Computed values

[DFT-r2SCAN] S1 Se1 Sn3 Te1 (C2, #5) (remark: doubtful: the cell and its end members may not have kept one structure): formation energy referenced to the Immm phases of Sn₃SeTe₂ and Sn₃SeS₂ = 17.76 meV per atom